DFT results

compound, space group, method, result
ZnCdMg₂O₄, "I4̄2m, No. 121", r2SCAN, largest linear electro-optic coefficient 2.61 pm/V; (n³r)_max 18.4 pm/V; max. EO figure of merit n³r/ε_r (ε_r parallel to the field) 2.50 pm/V
Nb₃LaO₉, "C2, No. 5", r2SCAN, largest linear electro-optic coefficient 64.5 pm/V; (n³r)_max 775 pm/V; max. EO figure of merit n³r/ε_r (ε_r parallel to the field) 8.91 pm/V
Ca₄HoO₁₀B₃, "Cm, No. 8", r2SCAN, largest linear electro-optic coefficient 2.14 pm/V; (n³r)_max 11.4 pm/V; max. EO figure of merit n³r/ε_r (ε_r parallel to the field) 1.08 pm/V
NbN₂F₅, "Imm2, No. 44", r2SCAN and r2SCAN+rVV10, largest linear electro-optic coefficient 2.33 pm/V; (n³r)_max 6.82 pm/V; max. EO figure of merit n³r/ε_r (ε_r parallel to the field) 1.53 pm/V
silver sulfide, "P4/nmm, No. 129", r2SCAN, largest linear electro-optic coefficient 0.00 pm/V; (n³r)_max 0.00 pm/V; max. EO figure of merit n³r/ε_r (ε_r parallel to the field) 0.00 pm/V
MoBa₂O₅, "I4mm, No. 107", r2SCAN, largest linear electro-optic coefficient 2.55 pm/V; (n³r)_max 15.0 pm/V; max. EO figure of merit n³r/ε_r (ε_r parallel to the field) 1.60 pm/V
sodium thioarsenite, "P2₁3, No. 198", r2SCAN, largest linear electro-optic coefficient 0.33 pm/V; (n³r)_max 2.79 pm/V; max. EO figure of merit n³r/ε_r (ε_r parallel to the field) 0.28 pm/V; index of refraction (n) 2.037
SnLaSbO₆, "P312, No. 149", r2SCAN, largest linear electro-optic coefficient 0.56 pm/V; (n³r)_max 4.09 pm/V; max. EO figure of merit n³r/ε_r (ε_r parallel to the field) 0.29 pm/V
BaGe₆N₈, "Imm2, No. 44", r2SCAN, largest linear electro-optic coefficient 1.64 pm/V; (n³r)_max 19.9 pm/V; max. EO figure of merit n³r/ε_r (ε_r parallel to the field) 1.51 pm/V
KTbP4O12, P21, r2SCAN, largest linear electro-optic coefficient 0.89 pm/V; (n³r)_max 3.71 pm/V; max. EO figure of merit n³r/ε_r (ε_r parallel to the field) 0.57 pm/V
VCu₃Se₂S₂, "Cmm2, No. 35", r2SCAN, largest linear electro-optic coefficient 0.58 pm/V; (n³r)_max 11.3 pm/V; max. EO figure of merit n³r/ε_r (ε_r parallel to the field) 1.49 pm/V